formula, symmetry, theory, result
orthorhombic NSc3Si, Cmcm, r2SCAN, electric field gradient (EFG) V_zz at silicon nuclei 4.36 ×10²¹ V/m²; EFG asymmetry parameter η at the Si site 0.25; electric field gradient (EFG) V_zz at nitrogen nuclei 0.58 ×10²¹ V/m²; EFG asymmetry parameter η at the N site 0.93; absolute value of the nuclear quadrupole coupling constant of nitrogen 0.286 MHz; highest ν_NQR(N) 0.281 MHz
monoclinic C5H4ClN2O2Rh, P21/c, r2SCAN+rVV10, electric field gradient (EFG) V_zz at rhodium nuclei -4.00 ×10²¹ V/m²; EFG asymmetry parameter η at the Rh site 0.91; electric field gradient (EFG) V_zz at chlorine nuclei 13.9 ×10²¹ V/m²; EFG asymmetry parameter η at the Cl site 0.12; absolute value of the nuclear quadrupole coupling constant of chlorine 27.5 MHz; highest ν_NQR(Cl) 13.8 MHz
monoclinic O8Ta2Zn3, C2/c, r2SCAN, electric field gradient (EFG) V_zz at tantalum nuclei -11.2 ×10²¹ V/m²; EFG asymmetry parameter η at the Ta site 0.53; absolute value of the nuclear quadrupole coupling constant of tantalum 862 MHz; highest ν_NQR(Ta) 179 MHz
tetragonal Al5Pd2Zr, I4/mmm, r2SCAN, electric field gradient (EFG) V_zz at zirconium nuclei -3.02 ×10²¹ V/m²; EFG asymmetry parameter η at the Zr site 0.00; absolute value of the nuclear quadrupole coupling constant of zirconium 12.9 MHz; highest ν_NQR(Zr) 3.86 MHz; electric field gradient (EFG) V_zz at palladium nuclei -0.19 ×10²¹ V/m²; EFG asymmetry parameter η at the Pd site 0.00